DFT results

MnVF4 (Cmmm), at 300 K by r²SCAN+U => phonon thermal conductivity 9.7 W m-1 K-1, lattice thermal conductivity κ_pure of isotopically pure material 9.7 W m-1 K-1, κph with boundary scattering for 100 nm grains 7.5 W m-1 K-1, thermal diffusivity of the lattice 3.5 mm²/s, isochoric heat capacity Cv 2.77 MJ/(m³ K), heat-capacity-weighted anharmonic phonon linewidth as a percentage of frequency 2.2
AgMgF₆ (P1̄), absolute temperature 300 K by r2SCAN => phonon thermal conductivity along the a axis 5.2 W m-1 K-1, lattice thermal conductivity κl in the b direction 5.3 W m-1 K-1, c-axis phonon thermal conductivity kph 6.8 W m-1 K-1